Computed values

r2SCAN shifted to the HSE06 gap gives Cs2AmF6 in P-3m1 a refractive index at 589 nm (across c) of 1.56 and a refractive index at 589 nm (along c) of 1.53.

r2SCAN shifted to the HSE06 gap predicts that AuInO2 in R-3m has a refractive index at 589 nm (across c) of 2.48 and a refractive index at 589 nm (along c) of 2.23.